Calculated properties

PET-MAD-S 1.6 (machine-learned potential) gives Al$_{2}$ScInO$_{6}$ (P2$_{1}$/c, no. 14) a unit cell volume (20 atoms) of 217.2 Å³.
r2SCAN predicts that Ru$_{2}$ZrO$_{5}$ (Pnma, no. 62) has a conventional cell volume of 334.4 Å³, a number of formula units Z of 4 and a volume per atom of 10.45 Å³.